compound, space group, case, method, remark, result
Mg8Cu, I4/mmm, -, DFT-r2SCAN, -, states at the Fermi level per eV per atom of its element (Cu 3d) 0.068
C16H20MnN6O8, P-1, -, r2SCAN with spin–orbit coupling, -, spin magnetisation 0.13 T
Hf0.53Ta0.25Si0.22Ox glass, -, -, r2SCAN+rVV10, a learned potential made the glass, harmonic heat capacity (100 K) 0.129 J/(g K); harmonic heat capacity (150 K) 0.192 J/(g K); harmonic heat capacity (200 K) 0.241 J/(g K); harmonic heat capacity (250 K) 0.280 J/(g K); harmonic heat capacity (300 K) 0.309 J/(g K); harmonic heat capacity (400 K) 0.349 J/(g K)
V2Co2CuSb3, P3m1, temperature: 300, "Boltzmann equation in PET-MAD, on a structure that the potential relaxed and DFT didn't", -, "mean lattice thermal conductivity at 300 K by the Boltzmann equation in a learned potential 5.65 W/(m K); lattice thermal conductivity in its best direction at 300 K by the Boltzmann equation in a learned potential 6.41 W/(m K); lattice thermal conductivity in its worst direction at 300 K by the Boltzmann equation in a learned potential 4.13 W/(m K); ratio of the best direction's lattice thermal conductivity to the worst's at 300 K by the Boltzmann equation in a learned potential 1.55; mean lattice thermal conductivity with one isotope of each element at 300 K by the Boltzmann equation in a learned potential 5.68 W/(m K); mean width of the phonons, as a share of their frequency, at 300 K by the Boltzmann equation in a learned potential 1.01 %"
Fe7Ir, Im-3m, -, DFT-r2SCAN, -, states at the Fermi level per eV per atom of its element (Fe 3d) 0.70; states at the Fermi level per eV per atom of its element (Ir 5d) 0.32
MgPtO3, R3c, -, DFT-r2SCAN, -, density 8.46 g/cm³; energy above competing phases 21 meV/atom; cohesive energy 4.76 eV/atom
Cu(SCN)2, P-1, "(101) surface, ending in Cu(SCN)2 over Cu(SCN)2", r2SCAN+rVV10, -, tensile surface stress averaged over directions 0.0 N/m
Nb3VMn4, P4/mmm, -, DFT-r2SCAN, -, log moment slope with log volume 2.23; hydrostatic bulk modulus 138 GPa
YCo6Zn6, Immm, -, DFT-r2SCAN, -, formation energy -0.15 eV/atom
cubic LaRh2(100)/tetragonal Sr2ZnN2(001), -, -, r2SCAN+rVV10, -, shortest distance across 1.96 Å; interface dipole 2.28 eV
K2H2Se, C2/c, on the lattice of K2H2Te, DFT-PBEsol, -, lowest optical phonon at the zone centre (negative if imaginary) -132.5 cm⁻¹
(10-14)-oriented Ni2O3 surface, R-3, -, r2SCAN+U, -, surface energy 1.53 J/m2
PbFe2(AsO4)2(OH)2, C2/m, -, r2SCAN+U, -, highest phonon frequency 3489 cm-1; highest longitudinal phonon frequency at gamma 3489 cm-1; mean phonon frequency 524 cm-1; Debye temperature of the mean phonon frequency 1005 K; widest phonon gap 2420 cm-1; zero point energy 97.4 meV/atom
braunite Mn7SiO12, -, -, PBE0, -, calculated band gap 2.59 eV
MnCoAl2, I4/mmm, -, DFT-r2SCAN, -, plasma frequency 3.07 eV; rms Fermi velocity 3.37 ×10⁵ m/s; resistivity times mean free path 19.1 ×10⁻¹⁶ Ω m²; lowest plasma frequency 2.47 eV; highest plasma frequency 3.33 eV; resistivity times mean free path along best axis 16.8 ×10⁻¹⁶ Ω m²
BaVO3, Pm-3m, -, DFT-r2SCAN, -, least plasma energy over polarisations 3.10 eV; ratio of the second-greatest to the greatest of the three principal plasma energies 1; share of sunlight that a flat surface absorbs 69 %; transmittance of daylight through a film 10 nm thick 83 %; plasmonic quality −ε1/ε2 at 633 nm 0.00; reflectance at 633 nm 15 %